Simulation summary

Q: What does PBE give for rhombohedral Li2La2Co15 in #166?
A: The net spin moment is 1.14 Bohr magnetons per atom.

Task: estimate the r²SCAN+rVV10 result for tetragonal SrPd2As2 in #123.
Answer: net spin moment 0.00 Bohr magnetons per atom

Q: What does LDA give for monoclinic LiSb3O8 in #12?
A: The net spin moment is 0.00 Bohr magnetons per atom.

Q: What does r²SCAN give for tetragonal BaPbMnO4 in #107?
A: The net spin moment is 0.00 Bohr magnetons per atom.